Co4NiRh in P-6 by DFT (r2SCAN) -> largest atomic moment 2.00 μB, magnetisation 1.52 T, size of the spin polarisation at Fermi level 71 %, lead of parallel spins over the best other order 154 meV per magnetic atom
mäkinenite (NiSe) by r2SCAN+rVV10 (remark: the magnetic order is undecided) -> largest atomic moment 0.42 μB, magnetisation 0.00 T, size of the spin polarisation at Fermi level 0.00 %, lead of parallel spins over the best other order -2.7 meV per magnetic atom